First-principles data

We ran DFT-r2SCAN on V12Fe3Ni (Pmmm, no. 47) and found that its elastic constant C11 is 370 GPa, its elastic constant C12 is 80.1 GPa, its elastic constant C13 is 82.3 GPa, its elastic constant C22 is 369 GPa, its elastic constant C23 is 80.0 GPa and its elastic constant C33 is 366 GPa. We ran r2SCAN + SOC on electrons in Mg2Cd2Te3Se (C2) and found that its thermopower at 600 K for a doping level of 1e+18 cm⁻³ is -358 μV K⁻¹, its thermopower at 600 K for a doping level of 1e+19 cm⁻³ is -174 μV K⁻¹ and its thermopower at 600 K for a doping level of 1e+20 cm⁻³ is -55 μV K⁻¹. When Y4Sb3Te5 (Pmm2) is calculated with the Boltzmann equation for a metal (r2SCAN, scaled by Ziman's formula, with PBEsol's spin-orbit correction), the ρ_ph(77 K) from Ziman's formula (r2SCAN, with any SOC correction) is 4.44 μΩ cm. When L21 Co2FeSn is calculated with DFT-r2SCAN, the B_0 is 182 GPa. When La2RhIrAl4 (Amm2, no. 38) is calculated with DFT-r2SCAN, the nearest-neighbour Ir–Al distance is 2.55 Å, the nearest-neighbour Rh–Al distance is 2.57 Å, the nearest-neighbour La–Rh distance is 2.84 Å and the nearest-neighbour La–Ir distance is 2.89 Å. We ran DFT-r2SCAN on Y2Ni2Pt5Zn (P4/mbm) and found that its zz component of the Y electric-field-gradient tensor in its principal axis system is -3.70 ×10²¹ V/m², its η_Q(Y) is 0.69, its zz component of the Ni electric-field-gradient tensor in its principal axis system is 3.31 ×10²¹ V/m², its absolute value of eQV_zz/h at the nickel nucleus is 13.0 MHz and its highest-frequency Ni NQR line is 6.49 MHz. We ran rVV10 on BiSb3Te6 (R3m, no. 160) and found that its lowest zone-centre optic mode frequency (negative when imaginary) is 18.77 cm⁻¹. We ran DFT-r2SCAN on La2CuPN (P2_1/m, no. 11) and found that its shear modulus is 50.0 GPa, its modulus of elasticity in tension is 128 GPa, its Poisson's ratio (μ) is 0.28, its calculated density is 6.40 g cm⁻³, its bulk modulus (K) is 96.9 GPa and its universal anisotropy is 0.13.